Calculated properties

With optB86b-vdW, we obtain for Pd$_3$Pt$_3$AlIn in C2/m a unit cell volume of 247.2 Å³ and a number of atoms in the cell of 16.

With PET-OMAD-S (machine-learned potential), we obtain for Ba$_3$Mg$_2$ZnCu$_6$ in C2/m a unit cell volume (Z = 2) of 559.9 Å³.

Calculations on Ba$_3$SSe$_2$ in Immm with PET-OMAD-S (machine-learned potential) yield a unit cell volume of 409.9 Å³ and a number of formula units Z of 2.

Calculations on Ba$_8$Pd$_2$Pt$_3$ in C2/m with r2SCAN meta-GGA yield a unit cell volume of 1057 Å³, a number of atoms in the cell of 26 and a volume per atom of 40.65 Å³.

With PET-OMAD-S (machine-learned potential), we obtain for MgRhPdGa in F-43m a unit cell volume (16 atoms) of 225.9 Å³.

With r2SCAN+rVV10, we obtain for Al3Bi2Te in I4/mmm a unit cell volume of 304.3 Å³ and a number of formula units Z of 2.

With PBEsol, at 300 K with vibrations, on the crystal relaxed again in that, we obtain for ilmenite FeTiO$_3$ a unit cell volume (hexagonal axes) of 307.2 Å³ and a number of atoms in the cell of 30.

With r2SCAN meta-GGA, we obtain for Au in Fm-3m a unit cell volume of 70.37 Å³ and a number of atoms in the cell of 4.

Calculations on Cr$_3$Ni$_2$N in P4$_1$32 with r2SCAN meta-GGA yield a unit cell volume (Z = 4) of 258.7 Å³ and a volume per atom of 10.78 Å³.

Calculations on Y$_4$ScMg in P4/mmm with r2SCAN meta-GGA yield a unit cell volume (Z = 1) of 182.1 Å³ and a volume per atom of 30.35 Å³.

Calculations on Ni$_3$Si in Fm-3m with MACE-MPA-0 (machine-learned potential) yield a unit cell volume (16 atoms) of 172.6 Å³.

Calculations on ZrNb2ReS8 in P3m1 with DFT-LDA (remark: doubtful) yield a unit cell volume of 222.7 Å³, a number of atoms in the cell of 12 and a volume per atom of 18.56 Å³.

With r2SCAN meta-GGA, we obtain for Sn$_6$Ge$_2$Te$_5$Se$_3$ in Immm a unit cell volume of 929.2 Å³, a number of formula units Z of 2 and a volume per atom of 29.04 Å³.

With r2SCAN+U, we obtain for TlCu$_4$F$_7$ in Immm a unit cell volume of 318.2 Å³, a number of atoms in the cell of 24 and a volume per atom of 13.26 Å³.

Calculations on Zn$_3$SSe$_2$ in P31m with vdW-DF-cx yield a unit cell volume of 266.4 Å³ and a number of formula units Z of 2.

With GGA-PBEsol, we obtain for Y$_2$FeIrGa$_4$ in Amm2 (remark: not the ground state) a unit cell volume (Z = 2) of 279.0 Å³.